At the PBEsol level, NbTaAs2P2 [Cm] shows a unit-cell volume of 199.6 Å³ and a number of formula units Z of 2.

According to optB86b-vdW, Ag2LiSbS4 [I-4] has a volume of the unit cell (16 atoms) of 369.5 Å³.

According to r2SCAN, Zr4CON2 [I4/mmm] has a unit-cell volume (16 atoms) of 197.4 Å³ and a volume per atom of 12.34 Å³.

At the PBEsol level, HgCu2Br3I [P1] shows a volume of the conventional unit cell of 197.5 Å³ and a number of atoms in the cell of 7.

At the rVV10 level, Ga3Tl3S3Te2Se [P31m] shows a unit cell volume of 348.0 Å³ and a number of atoms in the cell of 12.

According to r2SCAN, SnZrO3 [R-3] has a unit cell volume (hexagonal axes, 30 atoms) of 547.2 Å³.

At the r2SCAN level, GaRu5Ti6 [Immm] shows a unit cell volume of 350.4 Å³ and a number of formula units Z of 2.

According to PET-OMat-S (machine-learned potential), In3TeSeS2 [P-1] has a unit-cell volume (Z = 2) of 365.8 Å³.

At the PBE level, Rb2IrF6 [P-3m1] shows a cell volume V of 159.5 Å³ and a number of formula units Z of 1.

At the PBEsol level, GaAlIn4Y4N10 [Pm] shows a unit cell volume (20 atoms) of 250.3 Å³.

At the PBEsol level, La4Au3Ag [Pmm2] shows a volume of the unit cell (8 atoms) of 214.3 Å³.

At the r2SCAN+U level, CoCsGeO4 [Pna2_1] shows a cell volume V (Z = 4) of 503.4 Å³ and a volume per atom of 17.98 Å³.

According to PBE, Au2O3 [Fdd2] has a unit-cell volume of 554.4 Å³ and a number of atoms in the cell of 40.

According to r2SCAN+rVV10, Ni4CaNaAs4 [P4/nmm] has a unit cell volume of 319.8 Å³ and a number of atoms in the cell of 20.

According to r2SCAN, NbPt2 [Immm] has a volume of the unit cell (Z = 2) of 94.93 Å³.

At the MACE-MPA-0 (machine-learned potential) level, GaNiW4S8 [F-43m] shows a volume of the conventional unit cell of 973.9 Å³ and a number of formula units Z of 4.